Computed values

Crystal	Symmetry	Method	Density [g/cm³]	Energy above competing phases [meV/atom]	Cohesive energy [eV/atom]	expt.
raspite (PbWO4)	P21/c	r²SCAN	8.31	-62	5.77	density = 8.46 g/cm³ (raspite, natural mineral, specific gravity)